Task: estimate the PBE result for Pt2SnHfS8 (C2/m).
Answer: unit-cell volume (Z = 2) 535.1 Å³

Task: estimate the PBEsol result for LiGaO2 (I-42d).
Answer: volume of the conventional unit cell 172.5 Å³ and number of atoms in the cell 16